Compound & Space group & Case & Theory & Remark & Result \\
\hline
Bi$_2$SnIn$_8$ & Immm & - & r²SCAN & - & L* value 92; CIE a* 1; colour coordinate b* 0.00; C* 1 \\
tetragonal AgInS$_2$ (103)/tetragonal CuGaTe$_2$ (103) heterojunction & - & - & r2SCAN+rVV10 & not checked against measurements & valence band offset E$_v$(AgInS$_2$) − E$_v$(CuGaTe$_2$) -0.97 eV; conduction band offset E$_c$(AgInS$_2$) − E$_c$(CuGaTe$_2$) -0.79 eV \\
α-CaF$_2$ & - & calcium-site vacancy paired with an yttrium substitutional on calcium & PBE0 & - & association energy (> 0 is attractive) for (Y$_{Ca}$–V$_{Ca}$)$^{0}$ from Y$_{Ca}^{+}$ + V$_{Ca}^{-}$ 0.74 eV; association energy (> 0 is attractive) for (Y$_{Ca}$–V$_{Ca}$)$^{-}$ from Y$_{Ca}^{+}$ + V$_{Ca}^{2-}$ 1.05 eV \\
a-In0.1429Ga0.1429Zn0.1429O0.5714 & - & O self-interstitial & HSE & this method missed its lab check; a learned potential made the glass; often inside a band & σ[ε$_{vert}$(+1→0) − E$_{VBM}$] over sites 0.37 eV; σ[ε$_{vert}$(-1→-2) − E$_{VBM}$] over sites 0.51 eV \\
Fe$_2$C$_3$O$_9$ & R3 & - & r2SCAN+U & - & magnetic moment per atom 0.00 Bohr magnetons per atom \\
Nb$_{12}$Ga$_3$BiO$_{36}$ & Cm & - & r2SCANh & - & computed energy band gap 3.59 eV \\
ZnRh$_2$YCa & Imm2 & - & r²SCAN & - & principal component of the electric field gradient at the rhodium site -13.4 ×10²¹ V/m²; electric field gradient asymmetry η at the rhodium nucleus 0.65; principal component of the electric field gradient at the zinc site 9.00 ×10²¹ V/m²; electric field gradient asymmetry η at the zinc nucleus 0.47; absolute value of the nuclear quadrupole coupling constant of zinc 26.6 MHz; position of the highest-frequency peak in the zinc NQR spectrum 7.66 MHz \\
Ru (0001)/Ta$_2$O$_5$ (110) (B-type pentoxide structure) stack & - & - & r2SCAN+rVV10 & this method failed a lab check: a work of adhesion's change between two substrates & ideal work of separation (W$_{sep}$) 1.48 J m-2; adhesion work (no more than twice the surface energy of the metal) 1.48 J m-2; equilibrium wetting angle θ$_{eq}$ 123 ° \\
SnSc$_4$SbTe$_2$ & P2/m & - & r2SCAN+rVV10 & - & Sc 3d orbital occupancy per atom 1.8; centre of gravity of the occupied Sc 3d states with respect to the Fermi energy -2.60 eV; Sn 5s orbital occupancy per atom 1.5; centre of gravity of the occupied Sn 5s states with respect to the Fermi energy -7.70 eV; Sn 5p orbital occupancy per atom 3.4; centre of gravity of the occupied Sn 5p states with respect to the Fermi energy -2.08 eV \\
OsBa$_3$O$_6$ & P-1 & - & r²SCAN & - & magnetic moment per atom 0.00 Bohr magnetons per atom \\
NiAs-type RhTe (10-10)/cubic Si (100) & - & - & r2SCAN+rVV10 & - & shortest interatomic distance across the interface 2.35 Å \\
Ba2MnTeSe2 & Pnma & - & r2SCAN+rVV10 & - & avg. on-site spring constant k of Ba 63 N/m; avg. on-site spring constant k of Mn 101 N/m; avg. on-site spring constant k of Te 83 N/m; avg. on-site spring constant k of Se 76 N/m \\